Calculated properties

At the PBEsol level, CuPt-ordered GaInSb$_{2}$ shows a unit-cell volume (hexagonal axes) of 385.8 Å³, a number of formula units Z of 3 and a volume per atom of 32.15 Å³.